First-principles data

Calculations on BaCuP$_2$O$_7$ (P-1) (for T = 300 K) with r2SCAN yield a percentage ratio of third-order to harmonic forces under classical thermal sampling of 14, a percent 4-phonon contribution to τ⁻¹ of heat-carrying phonons of 17 and a percentage contribution of tunneling to thermal conductivity of 13.
Calculations on AgScInAl (Pmmm) (uniaxial [010] strain of +1.5%) with LDA yield a calculated bandgap energy of 0.00 eV.